Calculated properties

| Compound | Space group | Method | Sizes of the largest moments within atomic spheres (Ru) [μB] |
|---|---|---|---|
| CsRuP2O7 | #5 | HSE06 | 0.65 |